Simulation summary

r2SCAN with HSE06 band edges gives the As self-interstitial in calcium copper arsenide (CaCuAs) (P6₃/mmc) (growth conditions giving the lowest defect formation energy) (remark: further charges may be stable) a defect formation energy at the valence band maximum (q = 0) of 1.38 eV, a defect formation energy at the valence band maximum (q = -1) of 1.38 eV, a defect formation energy at the valence band maximum (q = -2) of 1.80 eV and a defect formation energy at the valence band maximum (q = -3) of 2.36 eV. r2SCAN with HSE06 band edges gives a S vacancy in Ag₂BeSiS₄ (I4̄) (growth conditions giving the lowest defect formation energy) (remark: further charges may be stable) a defect formation energy at the valence band maximum (q = +2) of 0.46 eV, a defect formation energy at the valence band maximum (q = +1) of 1.63 eV, a defect formation energy at the valence band maximum (q = 0) of 1.95 eV, a defect formation energy at the valence band maximum (q = -1) of 4.76 eV and a defect formation energy at the valence band maximum (q = -2) of 7.83 eV. r2SCAN+rVV10 with HSE06 band edges gives a Cd vacancy in mercury cadmium selenide (HgCd₃Se₄) (Pmn2₁) (4b (0.25 0.67 0.0), allowed μi giving the lowest defect E_form) a defect formation energy at the valence band maximum (q = +4) of 1.84 eV, a defect formation energy at the valence band maximum (q = +3) of 1.47 eV, a defect formation energy at the valence band maximum (q = +2) of 1.31 eV, a defect formation energy at the valence band maximum (q = +1) of 2.30 eV, a defect formation energy at the valence band maximum (q = 0) of 1.80 eV and a defect formation energy at the valence band maximum (q = -1) of 2.22 eV. r2SCAN+rVV10 with HSE06 band edges gives Cr on Sb's site in SrSb2F12 (P-1) (in the growth that favours it most) a defect formation energy at the valence band maximum (q = +1) of -1.76 eV, a defect formation energy at the valence band maximum (q = -1) of 4.36 eV, a defect formation energy at the valence band maximum (q = -2) of 10.98 eV and a defect formation energy at the valence band maximum (q = -3) of 18.30 eV. r2SCAN with HSE06 band edges gives Dy substituting for Sn in tin tantalum oxide (SnTa₂O₆) (C2/c) (growth conditions giving the lowest defect formation energy) (remark: further charges may be stable) a defect formation energy at the valence band maximum (q = +1) of -0.49 eV. r2SCAN with HSE06 band edges predicts that Al substituting for Mg in magnesium titanium oxide (Mg₆TiO₈) (Fm3̄m) (growth conditions giving the lowest defect formation energy) has a defect formation energy at the valence band maximum (q = +1) of -3.29 eV and a defect formation energy at the valence band maximum (q = 0) of 1.37 eV. r2SCAN with HSE06 band edges predicts that O on N's site in Al5C3N (P63/mmc) (in the growth that favours it most) has a defect formation energy at the valence band maximum (q = +1) of -1.00 eV and a defect formation energy at the valence band maximum (q = 0) of 1.30 eV. r2SCAN+rVV10 with HSE06 band edges gives Te on Ga's site in defect chalcopyrite ZnGa2Te4 (I-4) (site 2c at 0 0.5 0.25, in the growth that favours it most) a defect formation energy at the valence band maximum (q = +1) of 0.87 eV, a defect formation energy at the valence band maximum (q = 0) of 1.46 eV, a defect formation energy at the valence band maximum (q = -1) of 2.49 eV, a defect formation energy at the valence band maximum (q = -2) of 4.04 eV and a defect formation energy at the valence band maximum (q = -3) of 5.78 eV. r2SCAN with HSE06 band edges predicts that F substituting for O in columbite-type zinc metavanadate (Wyckoff 8d, x = 0.25, y = 0.36, z = 0.4, optimal growth conditions for forming this defect) (remark: further charges may be stable) has a defect formation energy at the valence band maximum (q = +1) of -2.33 eV and a defect formation energy at the valence band maximum (q = 0) of 0.45 eV. r2SCAN with HSE06 band edges gives a N-on-Br antisite in Li₆NBr₃ (Ibca) (at (0, 0.25, 0.14), Wyckoff 8e, for the growth condition that minimizes the defect's E_f) (remark: further charges may be stable) a defect formation energy at the valence band maximum (q = 0) of 3.54 eV, a defect formation energy at the valence band maximum (q = -1) of 4.58 eV and a defect formation energy at the valence band maximum (q = -2) of 7.01 eV. r2SCAN with HSE06 band edges predicts that the O self-interstitial in lanthanum yttrium oxide (LaY₇O₁₂) (C2/c) (growth conditions giving the lowest defect formation energy) has a defect formation energy at the valence band maximum (q = +1) of 1.03 eV, a defect formation energy at the valence band maximum (q = 0) of 1.83 eV, a defect formation energy at the valence band maximum (q = -1) of 3.84 eV and a defect formation energy at the valence band maximum (q = -2) of 5.57 eV. r2SCAN with HSE06 band edges gives F substituting for S in Cu₂HgSiSe₂S₂ (Fmm2) (growth conditions giving the lowest defect formation energy) a defect formation energy at the valence band maximum (q = +1) of 0.27 eV, a defect formation energy at the valence band maximum (q = 0) of 1.53 eV and a defect formation energy at the valence band maximum (q = -1) of 2.46 eV. r2SCAN with HSE06 band edges gives a Sb-on-Cu antisite in bytízite (Cu₃SbSe₃) (4c position, (x, y, z) = (0.21, 0.25, 0.05), growth chemical potentials minimizing the defect's E_form) (remark: further charges may be stable) a defect formation energy at the valence band maximum (q = -4) of 6.89 eV. r2SCAN with HSE06 band edges gives an O vacancy in Tb₃ONSe₂ (C2/m) (growth conditions giving the lowest defect formation energy) (remark: further charges may be stable) a defect formation energy at the valence band maximum (q = +2) of -3.31 eV, a defect formation energy at the valence band maximum (q = +1) of -1.64 eV and a defect formation energy at the valence band maximum (q = 0) of 0.72 eV. r2SCAN with HSE06 band edges gives F substituting for O in barium indium oxide (BaIn₂O₄) (P2₁/c) (at (0.09, 0.69, 0.45), Wyckoff 4e, for the growth condition that minimizes the defect's E_f) (remark: further charges may be stable) a defect formation energy at the valence band maximum (q = +1) of -1.96 eV and a defect formation energy at the valence band maximum (q = 0) of 0.73 eV. r2SCAN with HSE06 band edges predicts that Tm substituting for Hg in mercury zinc sulfide (HgZnS₂) (Pmn2₁) (growth conditions giving the lowest defect formation energy) has a defect formation energy at the valence band maximum (q = +1) of -0.13 eV, a defect formation energy at the valence band maximum (q = 0) of 1.35 eV and a defect formation energy at the valence band maximum (q = -1) of 3.60 eV. r2SCAN+rVV10 with HSE06 band edges gives the Sb self-interstitial in indium aluminum antimonide (InAl₃Sb₄) (P4̄3m) (growth conditions giving the lowest defect formation energy) a defect formation energy at the valence band maximum (q = +3) of 2.40 eV, a defect formation energy at the valence band maximum (q = +2) of 2.60 eV, a defect formation energy at the valence band maximum (q = +1) of 2.38 eV, a defect formation energy at the valence band maximum (q = 0) of 3.16 eV, a defect formation energy at the valence band maximum (q = -1) of 4.07 eV and a defect formation energy at the valence band maximum (q = -2) of 6.49 eV. r2SCAN with HSE06 band edges gives Y substituting for Ba in Ba₂Sn intermetallic (Pnma) (4c position, (x, y, z) = (0.15, 0.25, 0.58), growth chemical potentials minimizing the defect's E_form) (remark: further charges may be stable) a defect formation energy at the valence band maximum (q = +1) of -0.13 eV and a defect formation energy at the valence band maximum (q = 0) of 0.23 eV. r2SCAN with HSE06 band edges predicts that Cl on O's site in Zn2WO4 (C2/c) (site 8f at 0.15 0.29 0.68, in the growth that favours it most) (remark: further charges may be stable) has a defect formation energy at the valence band maximum (q = +1) of 0.96 eV, a defect formation energy at the valence band maximum (q = 0) of 1.70 eV and a defect formation energy at the valence band maximum (q = -1) of 2.60 eV. r2SCAN with HSE06 band edges predicts that a Ga vacancy in strontium gallate (SrGa₂O₄) (P2₁/c) (at (0.3, 0.59, 0.89), Wyckoff 4e, for the growth condition that minimizes the defect's E_f) has a defect formation energy at the valence band maximum (q = -3) of 12.95 eV. r2SCAN+rVV10 with HSE06 band edges predicts that an Au vacancy in rubidium gold selenide (RbAuSe) (Cmcm) (growth conditions giving the lowest defect formation energy) has a defect formation energy at the valence band maximum (q = +1) of 0.62 eV, a defect formation energy at the valence band maximum (q = 0) of 0.87 eV and a defect formation energy at the valence band maximum (q = -1) of 1.48 eV. r2SCAN with HSE06 band edges gives a Ga-on-Se antisite in monoclinic gallium(III) selenide (4a site (0.13, 0.41, 0.36), most favorable growth conditions for the defect) (remark: further charges may be stable) a defect formation energy at the valence band maximum (q = -3) of 8.37 eV. r2SCAN+rVV10 with HSE06 band edges gives N substituting for Sb in calcium gallium antimonide (Ca₅Ga₂Sb₆) (Pbam) (Wyckoff position 4g (0.16, 0.82, 0), chemical potential limit giving the lowest defect formation energy) a defect formation energy at the valence band maximum (q = 0) of 2.44 eV and a defect formation energy at the valence band maximum (q = -2) of 3.60 eV. r2SCAN with HSE06 band edges gives a Mg-on-Ca antisite in calcium magnesium arsenide (CaMg₂As₂) (P3̄m1) (growth conditions giving the lowest defect formation energy) a defect formation energy at the valence band maximum (q = 0) of 0.35 eV. r2SCAN with HSE06 band edges gives the O self-interstitial in brannerite-type magnesium metavanadate (growth conditions giving the lowest defect formation energy) a defect formation energy at the valence band maximum (q = +4) of -0.57 eV, a defect formation energy at the valence band maximum (q = +3) of -0.83 eV, a defect formation energy at the valence band maximum (q = +1) of 1.20 eV, a defect formation energy at the valence band maximum (q = 0) of 2.69 eV, a defect formation energy at the valence band maximum (q = -1) of 6.02 eV and a defect formation energy at the valence band maximum (q = -2) of 8.47 eV. r2SCAN with HSE06 band edges predicts that N on O's site in Sc11Nb3O24 (P1) (site 1a at 0.44 0.84 0.76, in the growth that favours it most) has a defect formation energy at the valence band maximum (q = 0) of 2.97 eV and a defect formation energy at the valence band maximum (q = -1) of 4.26 eV. r2SCAN with HSE06 band edges predicts that P on Si's site in gamma-Y2Si2O7 (P21/c) (in the growth that favours it most) has a defect formation energy at the valence band maximum (q = +1) of -3.13 eV, a defect formation energy at the valence band maximum (q = -1) of 7.13 eV, a defect formation energy at the valence band maximum (q = -2) of 13.87 eV and a defect formation energy at the valence band maximum (q = -3) of 19.77 eV. r2SCAN+rVV10 with HSE06 band edges predicts that N substituting for Se in mercury zinc selenide (HgZnSe₂) (Pna2₁) (4a site (0.07, 0.61, 0.65), most favorable growth conditions for the defect) has a defect formation energy at the valence band maximum (q = 0) of 3.90 eV and a defect formation energy at the valence band maximum (q = -1) of 3.95 eV. r2SCAN+rVV10 with HSE06 band edges gives F substituting for Te in Ga₂TeS₂ (Cc) (growth conditions giving the lowest defect formation energy) a defect formation energy at the valence band maximum (q = +1) of 0.00 eV and a defect formation energy at the valence band maximum (q = -1) of 2.67 eV. r2SCAN with HSE06 band edges gives an O vacancy in nordenskiöldine (CaSn(BO₃)₂) (growth conditions giving the lowest defect formation energy) (remark: further charges may be stable) a defect formation energy at the valence band maximum (q = +2) of -3.56 eV, a defect formation energy at the valence band maximum (q = +1) of -0.34 eV and a defect formation energy at the valence band maximum (q = 0) of 2.64 eV. r2SCAN with HSE06 band edges predicts that an As-on-Al antisite in luzonite Ga₃AlAs₄ (growth conditions giving the lowest defect formation energy) has a defect formation energy at the valence band maximum (q = +2) of 0.22 eV, a defect formation energy at the valence band maximum (q = +1) of 0.73 eV, a defect formation energy at the valence band maximum (q = 0) of 1.71 eV, a defect formation energy at the valence band maximum (q = -1) of 3.55 eV and a defect formation energy at the valence band maximum (q = -2) of 5.52 eV. r2SCAN with HSE06 band edges predicts that a Sc vacancy in scandium(III) sulfide (Sc₂S₃) (C2/m) (2d site at (0, 0.5, 0.5), at the chemical potential limit giving the lowest defect formation energy) has a defect formation energy at the valence band maximum (q = +1) of 2.03 eV, a defect formation energy at the valence band maximum (q = 0) of 2.96 eV, a defect formation energy at the valence band maximum (q = -1) of 3.39 eV and a defect formation energy at the valence band maximum (q = -3) of 4.80 eV.